Calculated properties

Ca6CuIn5 (Cmmm) by r²SCAN → unscreened Drude plasma energy 5.13 eV, unscreened plasma energy (minimum over polarisation directions) 4.73 eV, position of the lowest plasmon resonance 10.72 eV, −Re(ε)/Im(ε) at a wavelength of 633 nm 0.58, solar absorptivity of the opaque material 33 %, light transmittance τv of a 10 nm layer 36 %
La4NSe2S (P2/m) by r2SCAN+rVV10 → unscreened Drude plasma energy 2.87 eV, unscreened plasma energy (minimum over polarisation directions) 2.39 eV, position of the lowest plasmon resonance 2.02 eV, width of the transparent window on the high-energy side of the plasmon 0.00 eV, −Re(ε)/Im(ε) at a wavelength of 633 nm 0.39, solar absorptivity of the opaque material 55 %
zirconium aluminum germanide (Zr₂AlGe₃) (Amm2) by r²SCAN → unscreened Drude plasma energy 3.55 eV, unscreened plasma energy (minimum over polarisation directions) 2.65 eV, position of the lowest plasmon resonance 17.64 eV, solar absorptivity of the opaque material 46 %, light transmittance τv of a 10 nm layer 19 %, spectral width of the hyperbolic regime 0.00 eV
lanthanum palladium copper antimonide (LaPdCuSb₂) (P4/nmm) by r²SCAN → unscreened Drude plasma energy 4.10 eV, unscreened plasma energy (minimum over polarisation directions) 3.05 eV, position of the lowest plasmon resonance 13.79 eV, −Re(ε)/Im(ε) at a wavelength of 633 nm 0.06, solar absorptivity of the opaque material 43 %, light transmittance τv of a 10 nm layer 26 %